[PBEsol] MnPdCo₂Ni₄ (Pmm2) (remark: doubtful; another spin order may be lower): magnetic moment = 7.90 μB per formula unit
[r2SCAN] Ir3Ge2 (Cmcm): magnetic moment per formula unit = 0.00 μB
[HSE06] HgMn₃STe₃ (C2): net magnetic moment = 0.00 μB per formula unit
[r2SCAN] TmCuPb (F4̄3m) (remark: 4f moments left out): net magnetic moment = 0.00 μB per formula unit
[PBE+U] NaLi₂MnF₆ (P2₁/c) (remark: another spin order may be lower): magnetic moment = 4.0 μB/formula unit
[r2SCAN] TiNb₃V₇Mo (R3m): magnetic moment = 0.00 μB/formula unit
[r2SCAN] LiMg₂AlTeSe₂S (R3̄m): total magnetic moment = 0.00 μB/formula unit
[r2SCAN+rVV10] Ni3S4 (Fd-3m): net magnetic moment = 0.27 μB per formula unit
[PBEsol] Co₈PtIr (P3m1) (remark: another spin order may be lower): magnetic moment = 13.56 μB/formula unit
[r2SCAN] BaPdAs₂ (Cmmm): total magnetic moment = 0.00 μB per formula unit
[r2SCAN] InHf₂S₄ (Cmcm): total magnetic moment per formula unit = 0.00 μB
[r2SCAN] Ag₂SiS₃ (Cc): total spin moment = 0.00 μB/formula unit